compound, space group, theory, unit cell volume [Å³], number of atoms in the cell
BeH3BO4, "P1, No. 1", r²SCAN+rVV10, 58.68, 9